First-principles data

Hf9HgPb2 (P4/mmm)
functional: r²SCAN
shear modulus of elasticity: 57 GPa
Young modulus: 146 GPa

B1 Cr1 F6 In1 (P1)
functional: r²SCAN+U
shear modulus of elasticity: 8.7 GPa
Young modulus: 21.9 GPa
Poisson's ratio ν: 0.26
density: 3.28 g/cc
bulk modulus: 13.1 GPa
universal elastic anisotropy index: 3.2

MgPt2In (P4/mmm)
functional: r²SCAN
shear modulus of elasticity: 66.5 GPa
Young modulus: 175 GPa
Poisson's ratio ν: 0.31
density: 13.3 g/cc
bulk modulus: 156 GPa
universal elastic anisotropy index: 0.28

NbS2Br2 (P-1)
functional: r²SCAN+rVV10
shear modulus of elasticity: 15.7 GPa
Young modulus: 39.3 GPa
Poisson's ratio ν: 0.26
density: 4.30 g/cc
bulk modulus: 21.6 GPa
universal elastic anisotropy index: 4.4

Mn3 Nb2 Sn1 (P6_3/mmc)
functional: r²SCAN
shear modulus of elasticity: 81.8 GPa
Young modulus: 200 GPa
Poisson's ratio ν: 0.22
density: 8.01 g/cc
bulk modulus: 121 GPa
universal elastic anisotropy index: 0.05

Mg1 Pt2 Si2 (P2_1/m)
functional: r²SCAN
shear modulus of elasticity: 43 GPa
Young modulus: 113 GPa

Br2 Cl4 Se1 Tl2 (I4/m)
functional: r²SCAN+rVV10
shear modulus of elasticity: 9.3 GPa
Young modulus: 24.6 GPa
Poisson's ratio ν: 0.32
density: 5.30 g/cc
bulk modulus: 22.6 GPa
universal elastic anisotropy index: 0.70

In1 Zn2 Zr1 (P4/mmm)
functional: r²SCAN
shear modulus of elasticity: 65 GPa
Young modulus: 161 GPa

KAsP2O7 (P21/c)
functional: r²SCAN
shear modulus of elasticity: 10 GPa
Young modulus: 27 GPa

P1 Y3 (P6_3/mmc)
functional: GGA-PBEsol
shear modulus of elasticity: 28 GPa
Young modulus: 71 GPa

Bi3Se2S (P-3m1)
functional: r²SCAN+rVV10
shear modulus of elasticity: 19 GPa
Young modulus: 47 GPa

MnTiTe2 (P-3m1)
functional: r²SCAN
shear modulus of elasticity: 29 GPa
Young modulus: 75 GPa